Computed values

compound  symmetry  theory  result  experiment
LiSnAs  No. 166  r2SCAN+rVV10  E_hull 0.0 meV atom⁻¹; atomization energy per atom 3.14 eV per atom; Fermi-level density of states 0.04 per eV per atom; bare linear specific-heat coefficient γ_b 0.24 mJ/(mol K²); ρ_calc 5.06 g/cm³; SOC-corrected formation energy -0.425 eV per atom  -
YVO4  I41/amd  PET-OMAD-S (machine-learned potential)  lowest Γ-point phonon frequency excluding acoustic modes (imaginary reported as negative) 102.3 cm-1; average linear thermal expansion coefficient at 300 K 4.066 ppm/°C; mean Gruneisen parameter ⟨γ⟩ (300 K) 0.679; isobaric heat capacity at 300 K 112.20 J/(mol K); S at 298.15 K 116.16 J/(mol K)  linear thermal expansion coefficient 7.3 10⁻⁶/K, heat capacity 115 J/(mol K) (zircon, 298 K)
Ba3CrO6  Cmc21  r2SCAN, harmonic  upper-to-lower edge frequency ratio of the lowest phonon band gap (r2SCAN, 1 if no gap) 1.2; zero-point energy E_ZP from r2SCAN phonons 55.4 meV atom⁻¹; lattice vibrational entropy (r2SCAN, T = 298 K) 290 J/(mol K)  -
HfPd7Au4  No. 2  r²SCAN  E_hull 19 meV atom⁻¹; atomization energy per atom 4.43 eV per atom; Fermi-level density of states 0.35 per eV per atom; bare linear specific-heat coefficient γ_b 10.0 mJ/(mol K²); ρ_calc 14.73 g/cm³; SOC-corrected formation energy -0.372 eV per atom  -
VSiSb  P4/nmm  PBEsol+DMFT  Sommerfeld coefficient γ 2.349 mJ/(mol K²)  -
TiFe4Cu  No. 216  r²SCAN  E_hull 146 meV atom⁻¹; atomization energy per atom 4.50 eV per atom; Fermi-level density of states 0.84 per eV per atom; bare linear specific-heat coefficient γ_b 11.88 mJ/(mol K²); ρ_calc 7.25 g/cm³  -
AgZnIn10S16  No. 115  r²SCAN  E_hull 11 meV atom⁻¹; atomization energy per atom 3.45 eV per atom; Fermi-level density of states 0.13 per eV per atom; bare linear specific-heat coefficient γ_b 8.4 mJ/(mol K²); ρ_calc 4.74 g/cm³  -
SrAl2Se4  No. 66  r2SCAN+rVV10  molar heat capacity at constant volume at 50 K 58.1 J/(mol K); molar heat capacity at constant volume at 100 K 106.4 J/(mol K); molar heat capacity at constant volume at 200 K 146.3 J/(mol K); molar heat capacity at constant volume at 298 K 160.3 J/(mol K); molar heat capacity at constant volume at 600 K 170.8 J/(mol K); molar heat capacity at constant volume at 1000 K 172.9 J/(mol K)  -